Computed values

Formula  Space group  Functional  Minimum vertical QP gap in eigenvalue-only self-consistent GW with fixed W (evGW0) [eV]
IrCaRbH6  #216  evGW0 from PBE  5.47